Calculations on ZrSi3C4 [#115] with GFN1-xTB (tight binding) yield a me* of 0.83 m₀.
Calculations on Co3Pt6Ni2Pd [#2] with MACE-MPA-0 (machine-learned potential) yield an E_f of -0.03 eV per atom.
Calculations on NdTbS3 [#62] with r2SCAN yield an E_f of -2.41 eV per atom.
With r2SCAN, we obtain for L21 TbPd2Sn a shear modulus G of 20.0 GPa, an E of 56.8 GPa, a ν of 0.42, a density of 10.6 g cm⁻³, a bulk modulus −V(∂P/∂V) of 119 GPa and an A^U of 0.13.
Calculations on Ga4BSb5 [Imm2] with PBEsol yield a lowest q = 0 optical phonon frequency ν_opt (minus sign if imaginary) of 46.08 cm^-1.
Calculations on TiTaPd4 [#123] with r2SCAN yield a principal EFG component Vzz at the Ti site of 0.77 ×10²¹ V/m², an asymmetry parameter of the electric field gradient at Ti of 0.00, a Ti quadrupolar coupling magnitude of 4.60 MHz, a highest nuclear quadrupole resonance frequency of titanium of 0.986 MHz, a principal EFG component Vzz at the Ta site of 1.13 ×10²¹ V/m² and an asymmetry parameter of the electric field gradient at Ta of 0.00.
Calculations on K2PdCu2Cl8 [#12] with HSE06 (remark: doubtful) yield a hole effective mass (harmonic mean over directions) of 1.707 m₀.
With r2SCAN, we obtain for CeCuPH [#164] an occupation n_5d per Ce atom of 2.1, an occupation n_4f per Ce atom of 1.2, an occupied Ce 4f band centre relative to EF of -0.33 eV, an occupation n_3d per Cu atom of 9.7, an occupied Cu 3d band centre relative to EF of -3.61 eV and an occupation n_3p per P atom of 3.9.
Calculations on a neutral vacancy on the Sc sublattice (V_Sc) (3-fold site) in Sc6InS4 [#11] (44-atom cell, from the pure elements) with BEEF-vdW (remark: doubtful: it includes the strain energy of another functional's geometry) yield a defect formation energy of 1.43 eV.
Calculations on CuC2NH2I [#2] with PET-MAD-S 1.6+D3(BJ) (machine-learned potential) yield a bulk modulus K of 19 GPa.
Calculations on Ba2CuFe2F14 [C2/c] with r2SCAN+U yield a volume per atom of 14.3 Å3/atom.
Calculations on CuSbTe2 [#62] with PBEsol+D3(BJ) (remark: doubtful: it includes the strain energy of another functional's geometry) yield an E_f of 0.13 eV per atom.